Simulation summary

r2SCAN+U gives triclinic Co₉Li₃O₁₆ (P1, No. 1) an occupation n_3d per Co atom of 7.1, an occupied Co 3d band centre relative to the VBM of -2.80 eV, an occupation n_2p per O atom of 5.0 and an occupied O 2p band centre relative to the VBM of -3.66 eV. MACE-MPA-0 (machine-learned potential) gives monoclinic AlNaS₂ (C2/c, No. 15) a softest optical mode frequency at q = 0 (negative if unstable) of 78.26 cm⁻¹. PET-OMat-S+D3(BJ) (machine-learned potential) predicts that rhombohedral H₃SBr (R3m, No. 160) (under uniaxial strain of +3% in the [11̄00] direction, other dimensions fixed) has a softest optical mode frequency at q = 0 (negative if unstable) of 99.87 cm⁻¹. HSE06 + spin-orbit coupling predicts that the interface of InP with InP₀.₈₁₂₅Sb₀.₁₈₇₅ (substrate: InP(001)) has a conduction band lineup (InP₀.₈₁₂₅Sb₀.₁₈₇₅ measured from InP) of -0.064 eV, a valence band lineup (InP measured from InP₀.₈₁₂₅Sb₀.₁₈₇₅) of -0.508 eV, a computed bandgap of InP of 1.384 eV and a computed bandgap of InP₀.₈₁₂₅Sb₀.₁₈₇₅ of 0.813 eV.